DFT results

Within PET-OMat-S (machine-learned potential), Ge₃Si (#186) is found to have a volume of the unit cell (8 atoms) of 182.9 Å³.
Within PET-MAD-S 1.6 (machine-learned potential), MgPd₃P (#11) is found to have a volume of the unit cell of 156.0 Å³ and a number of formula units Z of 2.
Within r²SCAN-L, CsAgC₂ (#131) is found to have a volume of the unit cell of 239.4 Å³ and a number of formula units Z of 2.
Cs2SeCl2Br4 (I4/mmm) was studied in DFT-r2SCAN, where its volume of the unit cell (18 atoms) equals 616.8 Å³.